crystal	theory	hole DOS effective mass (G0W0) [m0]
perovskite cadmium hafnate	G0W0 from r2SCAN, with spin-orbit coupling where it matters, at 300 K	8.90